Q: What does r2SCAN meta-GGA give for the V 2p photoelectron line of beta-V2O5 [P21/m, #11] (reference: vanadium, in space group 229)?
A: The binding energy from the valence band top is 514.45 eV, the binding energy shift is 2.35 eV, the initial state part of the shift is 0.81 eV and the screening part of the shift is 1.55 eV.